Hf3Zr2MnGaSb2 (Amm2), spins ferromagnetic / PBEsol / density of states within about 0.4 eV of the Fermi level: 0.606 states/eV per atom / spin polarisation near the Fermi level: 15.62 % / largest spin moment on one atom: 3.643 μB
β-Ga2O3/β-Ga1.25Al0.75O3 heterojunction, pseudomorphic on β-Ga1.25Al0.75O3(001) / a dielectric-dependent hybrid + spin-orbit coupling / electron barrier from the first layer into the second: 0.687 eV / theoretical first layer's gap: 5.21 eV / theoretical second layer's gap: 5.94 eV
MnV₂Se₂S₂ (C2/m, no. 12) / r2SCAN / theoretical least direct gap: 0.28 eV
ScHf₅N₅ (C2/m, no. 12) / r2SCAN / theoretical band gap: 0.00 eV
niobium dioxide (NbO₂) (C2, no. 5), at 300 K / r2SCAN / frequency below which heat is carried (50%): 63 cm-1 / frequency below which heat is carried (90%): 213 cm-1
ordered Hg₀.₇₅Cd₁.₂₅AsBr (P2/m, no. 10) / r2SCAN+rVV10 / volume: 28.9 Å³/atom
amorphous Sb10Ge7Te70S13 / r2SCAN+rVV10 (remark: a learned potential made the glass) / density: 5.348 g/cm³ / Young's modulus: 19.649 GPa / mean coordination: 2.383 / mean bond length: 2.718 Å / formation energy: 0.029 eV/atom
ilmenite-type ZnSnO3 (R-3) / MACE-MPA-0 (machine-learned potential) / volume: 11.9 Å³/atom